Calculated properties

With DFT-HSE06, we obtain for neutral v_Sc (site 1 of 2) in hexagonal BiInN2Sc4 (P-6m2, #187) (32-atom cell, from the pure elements) (remark: doubtful: it includes the strain energy of another functional's geometry) an E_f of 2.1 eV. With DFT-HSE06, we obtain for triclinic Al4CoIrTi4 (P-1, #2) an electronic density of states near the Fermi level (within about 0.4 eV) of 0.411 states/eV per atom, a spin polarisation in the vicinity of the Fermi level of 7.32 % and a largest single-site spin moment (m_max) of 1.794 μB.